Q: What does r2SCAN with HSE06 band edges give for Cl replacing O (Cl_O) in monoclinic LaVO4 (site 4e at 0.34 0.61 0.02) (remark: further charges may be stable)?
A: The emission width at 300 K (hole capture at charge 0) is 0.66 eV.

Q: What does r2SCAN meta-GGA give for orthorhombic Ba2MgIn in #44?
A: The formation energy is -0.30 eV/atom.

Q: What does r2SCAN meta-GGA give for monoclinic Pd2Cu4Au3 in #12?
A: The elastic constant (C46) is -18.1 GPa.

Task: estimate the HSE06 hybrid DFT result for monoclinic C16H14CoN8 in #14.
Answer: calculated band gap 3.64 eV

Task: estimate the r2SCAN meta-GGA result for monoclinic PbCd2S3 in #15.
Answer: hole mass (harmonic mean over directions) 0.335 m_e

Task: estimate the GW (G0W0@r2SCAN) result for orthorhombic BaScLiSSe2 in #63.
Answer: calculated band gap 2.56 eV

Task: estimate the r2SCAN+rVV10 result for cubic Pa3Sb4 in #220.
Answer: calculated band gap with spin-orbit coupling 0.00 eV

Q: What does DD-RSH-CAM+SOC give for Bi2SO6 in C2/c?
A: The calculated widest gap near the Fermi level is 4.272 eV and the calculated gap between filled and empty levels is 4.272 eV.